According to DFT-r2SCAN, Ga4Ti2Zr [I4/mmm, tetragonal] has a coherence length without defects in r2SCAN of 675 nm, a London penetration depth without defects in r2SCAN of 60 nm, a product of λ and the phonons' mean square energy in r2SCAN of 180 meV², a logarithmic mean energy of the phonons that couple in r2SCAN of 15.9 meV and a depairing current density without defects of 4 MA/cm².